tetragonal HfSnSi₂O₈ (I4̄m2)
functional: PBEsol
volume of the conventional unit cell: 256.7 Å³
number of atoms in the cell: 24

orthorhombic MoNiGa (Imma)
functional: PBEsol
volume of the conventional unit cell: 153.6 Å³
number of atoms in the cell: 12